First-principles data

Ca2RhGa3 (R-3m); DFT-r2SCAN; reflectance (450 nm) 50 %; reflectance (550 nm) 54 %; reflectance (633 nm) 59 %; reflectance (650 nm) 61 %
HfZr2In (P4/mmm); DFT-r2SCAN; reflectance (450 nm) 48 %; reflectance (550 nm) 52 %; reflectance (633 nm) 55 %; reflectance (650 nm) 55 %
Ra2AgO3 (Immm, orthorhombic); DFT-r2SCAN; reflectance (450 nm) 14 %; reflectance (550 nm) 16 %; reflectance (633 nm) 21 %; reflectance (650 nm) 27 %
Sr3Ni4Si4 (Immm, orthorhombic); DFT-r2SCAN; reflectance (450 nm) 45 %; reflectance (550 nm) 53 %; reflectance (633 nm) 57 %; reflectance (650 nm) 57 %
CaPt2Sn2 (P21/m, monoclinic); DFT-r2SCAN; reflectance (450 nm) 52 %; reflectance (550 nm) 64 %; reflectance (633 nm) 68 %; reflectance (650 nm) 68 %
PdSe2 (Pnnm, orthorhombic); DFT-r2SCAN; reflectance (450 nm) 41 %; reflectance (550 nm) 48 %; reflectance (633 nm) 48 %; reflectance (650 nm) 47 %
LaRh4B4 (P42/n, tetragonal); DFT-r2SCAN; reflectance (450 nm) 48 %; reflectance (550 nm) 48 %; reflectance (633 nm) 52 %; reflectance (650 nm) 51 %
Sc4MgRh2 (R-3m); DFT-r2SCAN; reflectance (450 nm) 42 %; reflectance (550 nm) 38 %; reflectance (633 nm) 43 %; reflectance (650 nm) 43 %
Au2ZnAl (Cm, monoclinic); DFT-r2SCAN; reflectance (450 nm) 65 %; reflectance (550 nm) 68 %; reflectance (633 nm) 75 %; reflectance (650 nm) 76 %
Ca2Pt3Cu (P63/mmc, hexagonal); DFT-r2SCAN; reflectance (450 nm) 55 %; reflectance (550 nm) 51 %; reflectance (633 nm) 55 %; reflectance (650 nm) 55 %
Sc2SbP (R-3m, rhombohedral); DFT-r2SCAN; reflectance (450 nm) 45 %; reflectance (550 nm) 40 %; reflectance (633 nm) 37 %; reflectance (650 nm) 37 %
ThGa (Pnma, orthorhombic); DFT-r2SCAN; reflectance (450 nm) 61 %; reflectance (550 nm) 60 %; reflectance (633 nm) 59 %; reflectance (650 nm) 59 %
Ba4HgIn (P4/mmm, tetragonal); DFT-r2SCAN; reflectance (450 nm) 43 %; reflectance (550 nm) 53 %; reflectance (633 nm) 58 %; reflectance (650 nm) 58 %
LaY3Co (Pm-3m, cubic); DFT-r2SCAN; reflectance (450 nm) 53 %; reflectance (550 nm) 51 %; reflectance (633 nm) 54 %; reflectance (650 nm) 54 %
NbNiZn2 (P4/mmm); DFT-r2SCAN; reflectance (450 nm) 56 %; reflectance (550 nm) 44 %; reflectance (633 nm) 43 %; reflectance (650 nm) 43 %
MgTiCoPt (F-43m); DFT-r2SCAN; reflectance (450 nm) 57 %; reflectance (550 nm) 58 %; reflectance (633 nm) 54 %; reflectance (650 nm) 54 %